{"formula": "ordered Sn0.125Si0.875", "sg": "R3", "xc": "PET-OMAD-S (machine-learned potential)", "lowest optical phonon frequency at Γ (imaginary shown as negative) [cm-1]": 66.49, "mean coefficient of linear thermal expansion at room temperature [×10⁻⁶ K⁻¹]": 4.366, "Gruneisen gamma at room temperature": 0.501, "C_p at room temperature [J/(mol K)]": 21.33, "S at 298.15 K [J/(mol K)]": 25.49}
{"formula": "HfP2S6", "sg": "R3", "xc": "r²SCAN+rVV10", "heat capacity at constant volume (50 K) [J/(mol K)]": 45.0, "heat capacity at constant volume (100 K) [J/(mol K)]": 100.8, "heat capacity at constant volume (200 K) [J/(mol K)]": 161.1, "heat capacity at constant volume (298 K) [J/(mol K)]": 189.0, "heat capacity at constant volume (600 K) [J/(mol K)]": 214.2, "heat capacity at constant volume (1000 K) [J/(mol K)]": 220.5}
{"formula": "NPtV3", "sg": "C2/m", "xc": "PBEsol+DMFT", "electronic specific-heat coefficient γ [mJ/(mol K²)]": 14.650}
{"formula": "perovskite AlCTi3", "xc": "PBEsol+DMFT", "electronic specific-heat coefficient γ [mJ/(mol K²)]": 7.580}
{"formula": "Al16Sb15Te", "sg": "I-43m", "xc": "r²SCAN, quasi-harmonic to first order, at constant pressure, with the electrons' part, if any", "heat capacity at constant pressure at room temperature (r2SCAN) [J/(mol K)]": 736}
{"formula": "amorphous Zr47Al31Hf11Y11 oxide", "xc": "r²SCAN+rVV10", "remark": "a learned potential made the glass", "S_vib(300 K) [k_B per atom]": 2.13, "zero-point energy [meV/atom]": 73.5}
{"formula": "Zr5RuFe4", "sg": "P4/mmm", "xc": "PBEsol+DMFT", "electronic specific-heat coefficient γ [mJ/(mol K²)]": 18.84}
{"formula": "Sc2HfPd", "sg": "P4/mmm", "xc": "PBEsol+DMFT", "electronic specific-heat coefficient γ [mJ/(mol K²)]": 12.936}